First-principles data

According to MACE-MPA-0 (machine-learned potential), phi-AgIn2 (I4/mcm) (+1% uniaxial strain along [110]) has a total energy per atom referenced to zero strain of 0.212 meV atom⁻¹ and a uniaxial tensile stress (negative in compression) of 0.290 GPa.

At the DFT-r2SCAN level, Nb2NiB3 (#69) shows a CIELAB lightness L* of 76, an a* (CIELAB colour) of 0.00, a yellowness (b*) of 1 and a chroma C* of 1.

At the r²SCAN+rVV10 shifted to the HSE06 gap level, NiP2Se6 (C2) shows a calculated optical absorption onset relative to E_g of 0.24 eV, a direct optical absorption onset E_onset at 10 μm⁻¹ of 1.16 eV, an α_direct at λ = 589 nm of 40 per μm and a limiting efficiency of a 0.5-micrometre-thick solar cell based on the direct absorption spectrum of 19.5 %.

At the PBEsol+DMFT at 600 K with a fixed double counting level, NbCrB (#62) shows a magnetic-ion PDOS normalized to the total DOS at the poorer DMFT gap edge (0 when the gap is absent or determined by a wide band) of 0.00 % and a DMFT average long-lived local moment per Cr atom of 0.11 μB.

At the r²SCAN+U level, ordered Ba0.125Sr0.875MoO3 (#3) shows a net magnetic moment μ of 0.00 μ_B/atom.

According to DFT-HSE06, Cs2Zn2AsP (C2/m) has a highest Γ-point phonon frequency of the simulation cell of 312.4 cm^-1 and a ΔH_mix relative to CsZnP (P63/mmc) and CsZnAs (P63/mmc) of 1.826 meV atom⁻¹.

At the r²SCAN+U shifted to the HSE06 gap level, La2MoO5 (#87) shows a calculated optical absorption onset relative to E_g of 0.11 eV, a direct optical absorption onset E_onset at 10 μm⁻¹ of 1.78 eV, an α_direct at λ = 589 nm of 0.065 per μm and a limiting efficiency of a 0.5-micrometre-thick solar cell based on the direct absorption spectrum of 16.7 %.

According to r²SCAN+rVV10, C30H30ClNO6S (#1) has a ⟨V_Bader⟩(C) of 9.7 Å^3, a ⟨V_Bader⟩(H) of 6.7 Å^3, a ⟨V_Bader⟩(O) of 16.4 Å^3, a ⟨V_Bader⟩(N) of 11.2 Å^3, a ⟨V_Bader⟩(S) of 5.8 Å^3 and a ⟨V_Bader⟩(Cl) of 30.3 Å^3.